{"compound": "scandium gallium nitride Sc₂GaN₃", "space_group": "P-3m1", "method": "PBE", "unit-cell volume [Å³]": 65.66, "number of formula units Z": 1, "volume per atom [Å³]": 10.94}
{"compound": "sodium lithium antimonide NaLi₂Sb", "space_group": "Fm-3m", "method": "PBEsol", "unit-cell volume [Å³]": 312.9, "number of atoms in the cell": 16}
{"compound": "intermetallic La₂Pd₃Zn₆", "space_group": "P-62m", "method": "r²SCAN", "unit-cell volume [Å³]": 210.0, "number of formula units Z": 1, "volume per atom [Å³]": 19.09}
{"compound": "lithium vanadium molybdenum chloride LiVMoCl₆", "space_group": "P312", "method": "r2SCAN+U+rVV10", "unit-cell volume [Å³]": 198.0, "number of formula units Z": 1}